Simulation summary

1. Zr2AsTe2 [R-3m]: DFT-r2SCAN spin polarization of the current (negative for minority spin) 0.0 %, ωp,min over all directions 2.02 eV, highest Drude plasma frequency along any direction 4.29 eV, ρλ product 23.3 10⁻¹⁶ Ω m², ρλ along the best axis 17.3 10⁻¹⁶ Ω m², resistivity–mean free path product along the least favorable axis 76.4 10⁻¹⁶ Ω m²
2. Na₃Sm₂Er₃Cl₁₈ [P6̄]: r2SCAN+rVV10 density 4.28 g cm⁻³, energy relative to the most stable decomposition products 25 meV per atom
3. Ra₂ZnP₂ [Ibam]: r2SCAN+rVV10 calculated band gap 0.91 eV
4. CuPaCl₆ [R3̄]: DFT-r2SCAN magnetic moment 0.00 μ_B/atom
5. CoF₂ [P4₂/mnm]: DFT-HSE06 enthalpy of formation -2.52 eV/atom; vs measured: formation enthalpy = -692 kJ/mol, or -2.391 eV/atom (single crystal, 298 K)
6. IrRhCu₂ [P3m1]: DFT (LDA) D(E) averaged from about 0.2 eV below to about 0.2 eV above EF 0.914 states/eV per atom, average electron speed at the Fermi level 3.754 10⁵ m/s
7. TiRu2Al [P4/mmm]: DFT-PBEsol phonon-limited basal-plane resistivity at room temperature 12.84 uOhm cm, phonon-limited electrical resistivity ρc at room temperature 7.875 uOhm cm, e-ph coupling constant 0.287, 300 K electron mean free path 10.42 nm
8. Pu [I4/mmm]: DFT-PBE site magnetic moment (max.) 4.65 μ_B, saturation magnetic polarisation Js 0.00 T, spin polarization ratio at the Fermi energy (absolute value) 0.0 %, energy change from FM to the most stable non-FM ordering -196.7 meV per magnetic atom
9. lithium niobate-type MgTiO₃: DFT-HSE06 calculated band gap 5.11 eV; vs measured: MgTiO3 (R-3): band gap = 3.7 eV (298 K)
10. bcc Rb, +2.4% (111) biaxial strain, out-of-plane dimension fixed: DFT-PBEsol phonon-limited basal-plane resistivity at room temperature 18.07 uOhm cm, phonon-limited electrical resistivity ρc at room temperature 16.78 uOhm cm, e-ph coupling constant 0.204, 300 K electron mean free path 15.28 nm; vs measured: unstrained Rb (bcc, Im-3m): resistivity = 13.1 μΩ cm (298 K), resistivity = 12.5 μΩ cm (293 K)
11. Cs3Sb [P63/mmc]: DFT-PBEsol softest optical mode frequency at q = 0 (negative if unstable) 20.67 cm⁻¹
12. LaMgCo4 [F-43m], double counting: fixed, kelvin: 600: PBEsol+DMFT at 600 K with a fixed double counting magnetic-ion share of the DMFT DOS at the gap edge where that share is smaller (0 if gapless or if a wide band sets the gap) 0.0 %
13. MgSe on In2PAs at +0.5% strain, cation first: HSE06 with PBE spin-orbit shift and PBE potential alignment (remark: positive if it keeps its carrier in the second material) valence band discontinuity 1.90 eV, ΔEc 0.777 eV
14. Nb₃AsP₂ [Imm2], -2% strain applied along the [100] axis: BLYP calculated band gap 0.00 eV
15. tetragonal CsO₂ [I4/mmm]: PBE+D3 D(E) averaged from about 0.2 eV below to about 0.2 eV above EF 2.297 states/eV per atom, average electron speed at the Fermi level 0.793 10⁵ m/s, polycrystalline shear modulus in the Voigt-Reuss-Hill approximation 6.15 GPa, Hill-averaged Young's modulus 16.36 GPa, c11 25.92 GPa, c12 17.83 GPa
16. KAu₂As [P4/nmm]: DFT-r2SCAN density 7.99 g cm⁻³, energy relative to the most stable decomposition products -33 meV per atom